Task: estimate the r²SCAN result for BiAgPd$_{4}$ (No. 12).
Answer: rigidity modulus 33.3 GPa, Young's modulus of elasticity 92.5 GPa, transverse contraction ratio 0.39, ρ 12.2 g/cm3, bulk modulus 140 GPa and universal anisotropy 1.2

Q: What does r²SCAN give for Bi$_{4}$Ga$_{4}$CdS (No. 160)?
A: The lowest zone-centre optic mode frequency (negative when imaginary) is 22.93 1/cm.

Q: What does DD-r²SCANH give for copper replacing magnesium (next to 1 S and 3 Se) in CdMgSSe (No. 8) (1 out of 8)?
A: The calculated widest gap in the density of states around E$_{F}$ is 1.543 eV, the calculated energy gap between occupied and unoccupied states is 0.000 eV and the maximum spin magnetic moment on a single atom is 0.383 μB.

Task: estimate the r²SCAN+rVV10 result for CeRb$_{2}$P$_{2}$S$_{7}$ (No. 5).
Answer: average net Bader charge per Rb atom 0.84 e, average net Bader charge per Ce atom 1.92 e, average net Bader charge per P atom 1.51 e and average net Bader charge per S atom -0.95 e

Task: estimate the r²SCAN with HSE06 band edges result for carbon replacing oxygen in calcium dioxide (No. 15) (remark: further charges may be stable).
Answer: (2+/0) CTL above the VBM 1.01 eV and (2+/0) CTL below the CBM 4.16 eV

Task: estimate the HSE result for Pb6S5Se (C2/m).
Answer: calculated energy band gap 0.85 eV

Q: What does r²SCAN+rVV10 give for RbAgOsBr6 (C2)?
A: The electron effective mass in a direction tilted 11 degrees from the a axis is 27 m_e.

Q: What does HSE give for FeMg$_{2}$AsO$_{6}$ (No. 146)?
A: The size of the largest magnetic moment inside any iron atomic sphere is 3.97 μB and the size of the largest magnetic moment inside any oxygen atomic sphere is 0.13 μB.

Task: estimate the r²SCAN+rVV10 result for AlAuTe$_{2}$ (No. 1).
Answer: Au 5d PDOS per atom integrated over occupied states 9.7, occupied Au 5d band center relative to the valence band maximum -4.28 eV, Al 3p PDOS per atom integrated over occupied states 1.9, Te 5s PDOS per atom integrated over occupied states 1.8, occupied Te 5s band center relative to the valence band maximum -11.19 eV and Te 5p PDOS per atom integrated over occupied states 4.4

Q: What does r²SCAN give for RhMo$_{2}$V$_{5}$ (No. 139)?
A: The V$_{zz}$(Mo) is 8.92 ×10²¹ V/m², the EFG asymmetry (Mo) is 0.05, the magnitude of e²qQ/h at the Mo site is 4.74 MHz and the position of the highest-frequency peak in the molybdenum NQR spectrum is 1.42 MHz.

Q: What does HSE give for BaB$_{2}$S$_{4}$ (No. 9)?
A: The calculated minimum vertical gap between the valence and conduction bands is 3.78 eV and the calculated SOC-corrected band gap is 3.68 eV.

Task: estimate the r²SCAN result for Si$_{7}$C (No. 215) (temperature: 300 K).
Answer: lattice contribution to the thermal conductivity 87 W/(m K), κ$_{lat}$ without phonon-isotope scattering 92 W/(m K), κ$_{ph}$ with boundary scattering for 100 nm grains 30 W/(m K), lattice thermal diffusivity 48 mm²/s, constant-volume heat capacity 1.81 MJ/(m³ K) and anharmonic linewidth/frequency (heat-capacity-weighted, %) 0.35

Task: estimate the r²SCAN+rVV10 result for AuCePbTe$_{3}$ (No. 11).
Answer: maximum integrated spin magnetization within an atomic sphere 1.05 μB

Q: What does r²SCAN give for TiTa3Al2C2 (P3m1)?
A: The rigidity modulus is 131 GPa, the Young's modulus of elasticity is 320 GPa, the transverse contraction ratio is 0.22, the ρ is 9.81 g/cm3, the bulk modulus is 192 GPa and the universal anisotropy is 0.08.

Q: What does PBE0 give for Al on Si's site next to C on Si's site in β-Si3N4 (P63/m)?
A: The E$_{bind}$ (positive if bound) for (Al$_\text{Si}$-C$_\text{Si}$)$^{0}$ from Al$_\text{Si}^{0}$ + C$_\text{Si}^{0}$ is 0.94 eV, the E$_{bind}$ (positive if bound) for (Al$_\text{Si}$-C$_\text{Si}$)$^{1-}$ from Al$_\text{Si}^{1-}$ + C$_\text{Si}^{0}$ is 0.17 eV, the E$_{bind}$ (positive if bound) for (Al$_\text{Si}$-C$_\text{Si}$)$^{2-}$ from Al$_\text{Si}^{1-}$ + C$_\text{Si}^{1-}$ is -0.12 eV and the E$_{bind}$ (positive if bound) for (Al$_\text{Si}$-C$_\text{Si}$)$^{3-}$ from Al$_\text{Si}^{1-}$ + C$_\text{Si}^{2-}$ is -0.60 eV.

Task: estimate the r²SCAN result for ZrZn (Pnma).
Answer: Zr 4d PDOS per atom integrated over occupied states 3.4, E$_{F}$-referenced center of mass of the occupied Zr 4d partial DOS -1.58 eV, Zn 3d PDOS per atom integrated over occupied states 9.9 and E$_{F}$-referenced center of mass of the occupied Zn 3d partial DOS -7.27 eV

Q: What does r²SCAN with HSE06's shift give for amorphous Ge39Te40Se21 (remark: a learned potential made the glass)?
A: The refractive index at a wavelength of 1550 nm is 4.079.

Q: What does r²SCAN give for BiMgZnO2(AsO4) (P21/m)?
A: The E$_{form}$ is -1.79 eV atom⁻¹.

Task: estimate the r²SCAN result for the (10$\bar{1}$0) surface plane of Ti$_{5}$Si$_{3}$B (No. 193) (top layer Si, then Ti).
Answer: mean in-plane tensile surface stress 2.6 N/m

Task: estimate the r²SCAN result for Cu$_{2}$Na$_{3}$O$_{4}$ (No. 14).
Answer: shortest Cu–O distance 1.81 angstrom and shortest Na–O distance 2.25 angstrom

Task: estimate the r²SCAN result for Ca2Au3Zn2 (C2/m).
Answer: stiffness matrix element C$_{46}$ -6.2 GPa

Q: What does r²SCAN+D3(BJ) give for Ir$_{4}$P$_{4}$Te$_{3}$S (No. 146) (-1.5% (0001) biaxial strain)?
A: The energy difference ΔE with respect to the unstrained lattice is 8.039 meV/atom and the avg. in-plane stress (+ = tension) is -4.997 GPa.

Task: estimate the HSE result for RuNdBa$_{2}$O$_{6}$ (No. 12) (remark: 4f levels left out).
Answer: calculated minimum vertical gap between the valence and conduction bands 2.44 eV

Q: What does r²SCAN give for Ga$_{2}$Pd$_{4}$ZrSc (No. 187)?
A: The CIE L* is 69, the color coordinate a* is -2, the color parameter b* is -10 and the chroma in the CIE L*a*b* colour space is 10.

Q: What does r²SCAN give for LuNbOs2 (P4/mmm)?
A: The unscreened free-electron (Drude) plasma energy is 4.03 eV, the smallest eigenvalue of the unscreened plasma frequency tensor is 3.74 eV, the energy of the lowest plasmon mode is 14.55 eV, the fraction of incident sunlight absorbed by an opaque specimen is 46 %, the luminous transmittance T$_{lum}$ for a 10 nm thin film is 13 % and the spectral width of the hyperbolic regime is 0.00 eV.

Task: estimate the DFT-LDA result for caesium hexachloroantimonate (No. 148).
Answer: K$_{0}$ 20 GPa

Q: What does r²SCAN+rVV10 give for InTl$_{3}$Br$_{6}$ (No. 84)?
A: The E$_{form}$ is -1.00 eV atom⁻¹.

Q: What does r²SCAN give for Sr$_{2}$BaO$_{3}$ (No. 164)?
A: The mean α$_{L}$ (100 K) is 8.3 ppm/°C, the mean α$_{L}$ (200 K) is 12.2 ppm/°C, the mean α$_{L}$ (300 K) is 13.4 ppm/°C, the mean α$_{L}$ (400 K) is 13.9 ppm/°C, the mean α$_{L}$ (500 K) is 14.1 ppm/°C and the mean α$_{L}$ (700 K) is 14.3 ppm/°C.

Q: What does DFT-LDA give for TiAg$_{2}$S$_{3}$ (No. 9) (remark: doubtful: it includes the strain energy of another functional's geometry)?
A: The E$_{form}$ is -0.65 eV atom⁻¹.

Q: What does r²SCAN+U give for PdF2-type nickelous fluoride (No. 205)?
A: The magnetization M is 0.00 μ_B/atom.

Q: What does r²SCAN give for the (041) surface plane of VBaN$_{2}$ (No. 64) (top layer Ba, then half a layer of N and 2 N, from the bulk band edges)?
A: The CBM depth below vacuum is 1.62 eV.

Q: What does r²SCAN give for CoTbSi (No. 129)?
A: The average atomic basin volume of terbium from Bader analysis is 18.4 Å³, the average atomic basin volume of cobalt from Bader analysis is 13.5 Å³ and the average atomic basin volume of silicon from Bader analysis is 20.9 Å³.